DFT results

Within DFT (r2SCAN), LaPdGe₃ (P2/m, no. 10) is found to have a La 5d projected DOS at the Fermi level (states/eV per La atom) of 0.51, a La 4f projected DOS at the Fermi level (states/eV per La atom) of 0.074, a Pd 4d projected DOS at the Fermi level (states/eV per Pd atom) of 0.16, a Ge 4s projected DOS at the Fermi level (states/eV per Ge atom) of 0.032 and a Ge 4p projected DOS at the Fermi level (states/eV per Ge atom) of 0.23. K₃CaHAs₂O₈ (C2/m, no. 12) was studied in DFT (r2SCAN), where its m*h,b equals 2.0 m₀, its mh* (3° from a) equals 4.5 m₀ and its hole effective mass at 3° from the c* axis equals 39 m₀. Zr₂AlSn (P2₁/m, no. 11) was studied in DFT (r2SCAN), where its real part of the dielectric constant at a wavelength of 633 nm equals 4.6 and its dielectric loss factor ε″ at 633 nm wavelength equals 18. CuAl₂(110)/GaAsO₄(0001) was studied in r²SCAN+rVV10, where its shortest interfacial contact distance equals 1.83 angstrom and its dipole potential step across the interface equals 0.155 eV. melt-quenched amorphous Al₂₂Zr₉.₈Sc₉O₄₅.₆N₁₃.₆ was studied in r²SCAN with HSE06's shift (remark: a learned potential made the glass), where its calculated Tauc band gap equals 4.006 eV and its n(633 nm) equals 2.058. Within r²SCAN + SOC, conduction-band electrons in BaLaAgSeS₂ (Cmcm, no. 63) is found to have a peak relaxation-time-normalized power factor at 300 K of 4.8 ×10¹⁰ W/(m K² s), a peak relaxation-time-normalized power factor at 600 K of 13 ×10¹⁰ W/(m K² s) and a peak relaxation-time-normalized power factor at 900 K of 21 ×10¹⁰ W/(m K² s). Within hybrid DFT (HSE06), an Al_C center in cubic diamond (C) is found to have a zero-phonon line energy E_ZPL for capture of an electron by the defect with charge 0 of 4.32 eV and an avg. phonon energy (e⁻ capture at q = 0) of 146 meV. Within r²SCAN shifted to the HSE06 gap, BaPd₂F₈ (C2/m, no. 12) is found to have a refractive index along a* (λ = 589 nm) of 1.70, a refractive index along the b axis at 589 nm of 1.81 and a refractive index n in the crystallographic c direction at λ = 589 nm of 2.41. CsNiNbO₂F₄ (C2, no. 5) was studied in r²SCAN+U, where its mean atoms-in-molecules (AIM) basin volume for Cs equals 38.1 Å^3, its mean atoms-in-molecules (AIM) basin volume for Ni equals 8.8 Å^3, its mean atoms-in-molecules (AIM) basin volume for Nb equals 9.0 Å^3, its mean atoms-in-molecules (AIM) basin volume for O equals 15.6 Å^3 and its mean atoms-in-molecules (AIM) basin volume for F equals 14.4 Å^3. The (110) surface of MnRuIrBe (P4mm) was studied in DFT (r2SCAN), where its surface energy σ equals 2.53 J m⁻². Within DFT (r2SCAN), Nb4Mo3Re (Pmmm) is found to have an Im ε_inter at ħω = 0.5 eV of 45, an Im ε_inter at ħω = 0.75 eV of 34, an Im ε_inter at ħω = 1 eV of 32, an Im ε_inter at ħω = 1.25 eV of 34, an Im ε_inter at ħω = 1.5 eV of 28 and an Im ε_inter at ħω = 2 eV of 20. CoRhIrPt (P4mm, no. 99) was studied in r²SCAN + SOC, where its Co orbital moment for magnetization along the c axis equals 0.088 Bohr magnetons. The (203̄) facet of BiSe₂ (C2/m, no. 12) (terminated by Se over Se and Se) was studied in r²SCAN+rVV10, where its surface energy σ equals 0.54 J m⁻². Within PET-OMat-S (machine-learned potential), USb₂ (Pa3̄, no. 205) (remark: without LO-TO splitting) is found to have a highest phonon wavenumber at q = 0 (without LO–TO splitting) of 138 cm⁻¹. LiN3O4·2H2O (C2/c) was studied in r²SCAN+rVV10 shifted to the HSE06 gap, where its direct optical absorption onset E_onset at 1 μm⁻¹ equals 4.77 eV, its calculated absorption onset energy minus bandgap equals 0.01 eV, its direct optical absorption onset E_onset at 10 μm⁻¹ equals 4.78 eV, its absorption coefficient at 589 nm from direct transitions equals 0.00 per μm and its ideal solar cell efficiency for a 0.5 μm thick absorber with direct absorption only equals 0.0 %. Mo vacancy in W2MoSe6 (P-6m2) (in the growth that favours it most) was studied in r²SCAN+rVV10 with HSE06 band edges, where its formation energy in the -4 charge state with the Fermi level at the valence band maximum equals 7.32 eV. Ag9GaAl2 (P4/mmm) was studied in DFT (r2SCAN), where its real part of the dielectric constant at a wavelength of 633 nm equals -19 and its dielectric loss factor ε″ at 633 nm wavelength equals 8.9. Nb3Ru6AlNi2 (Immm) was studied in DFT (r2SCAN), where its average volume per atom equals 14.1 Å3/atom. Within r²SCAN+rVV10 shifted to the HSE06 gap, C₁₄H₁₉CrNO₂S₂ (P1̄, no. 2) is found to have a long-wavelength index of refraction of 1.84, a high-frequency dielectric constant ε∞ of 3.40, a refractive index n (λ = 589 nm) of 1.90, an optical birefringence (λ → ∞) of 0.077, a birefringence at 589 nm of 0.096 and an Abbe number of 22. Zr₂Ni₂Ag (P4/mbm, no. 127) was studied in DFT-LDA (remark: doubtful: it includes the strain energy of another functional's geometry), where its heat of formation equals -0.41 eV per atom. Within r²SCAN and r²SCAN+rVV10, AlPS4 (I222) is found to have a refractive index for light polarized along the a axis of 2.181, a nb of 1.866 and a refractive index nc (E ∥ c) of 1.940. Hg₃O₂(SO₄) (P3₁, no. 144) was studied in DFT (r2SCAN), where its G equals 15.3 GPa, its Young's modulus of elasticity equals 42.1 GPa, its Poisson ratio equals 0.38, its density equals 8.22 g cm⁻³, its bulk modulus equals 43.3 GPa and its A^U equals 2.8. In the lab, Hg3O2(SO4) (schuetteite, P3121) shows a density of 8.36 g/cm³ (calculated from lattice constants, X-ray cell). A S_F center in C₂₀H₄F₁₀O₆ (P2₁/c, no. 14) (site 4e at 0.46 0.09 0.85, in the growth that favours it most) was studied in r²SCAN+rVV10 with HSE06 band edges, where its defect formation energy at mid-gap equals 0.76 eV. A neutral Nb_Mo center (site 1 of 2) in NbMo₂ReS₈ (Pmm2, no. 25) (24-atom cell) was studied in r²SCAN+D3(BJ), where its near-Fermi-level density of states (DOS, window half-width ≈ 0.4 eV) equals 0.297 states/eV per atom.